RPBE run on B2PSb in P3m1 finished: conventional cell volume (Z = 1) = 61.62 Å³
r2SCAN meta-GGA run on monoclinic Cu3AgHg2Si2Se4Te4 in C2, No. 5 finished: conventional cell volume (Z = 2) = 839.4 Å³